triclinic AuAlSnSe₄ (space group P1) / B1WC (remark: doubtful: it includes the strain energy of another functional's geometry) / energy relative to the I-4 order 43.61 meV/atom